Calculated properties

- tetragonal VPd$_4$Al in #123: DFT (r2SCAN) (remark: With all its spins parallel, the crystal lies 53 meV per spin above this order in r2SCAN, which is far more than in the model. So its spins don't follow the model, and none of these values can be relied on) mean V spin magnetic moment including the spin polarization it induces 2.25 Bohr magnetons
- In2W3N6 in P6322: DFT (r2SCAN) E$_f$ -0.33 eV/atom
- trigonal U$_2$AsN$_2$ in #164: MACE-MPA-0 (machine-learned potential) cell volume per atom 17.0 Å^3/atom
- trigonal BiMn$_2$O$_6$ in #162: hybrid DFT (HSE06) magnitude of the largest Mn magnetic moment within atomic spheres 2.58 Bohr magnetons
- tetragonal V$_2$Co in #140: hybrid DFT (HSE06) computed E$_g$ 0.00 eV
- MnVF6 in R-3: PET-OMat-S (machine-learned potential) cell volume per atom 14.9 Å^3/atom
- cubic zinc telluride (ZnTe) in #216, ε_[001] = +1.2%, uniaxial: revTPSS E$_{strain}$ 0.073 meV atom⁻¹, σ$_{uniaxial}$ (tensile > 0) 0.627 GPa
- NaLiRaSnS4 in I-4: M06-2X strong-absorption onset (α = 10 μm⁻¹) 6.161 eV, optical reflectivity at a wavelength of 589 nm 10.41 %, index of refraction at 589 nm 1.953, imaginary part of the refractive index at 589 nm 0.000, index of refraction at 193 nm 2.947, imaginary part of the refractive index at 193 nm 0.520
- rhombohedral ZnFe$_2$CrO$_6$ in #146: MACE-MPA-0 (machine-learned potential) bulk elastic modulus 138 GPa
- Y8AuTe4Se3 in R-3m: r2SCAN+rVV10 DOS(E$_F$) 0.52 per eV per atom
- triclinic C$_{22}$H$_{16}$CuN$_{10}$O$_6$ in #2: r2SCAN+rVV10 volume magnetization μ$_{0M}$ 0.022 T
- orthorhombic Be$_4$Po$_3$Se in #31: HSE06+D3 E$_f$ -0.28 eV/atom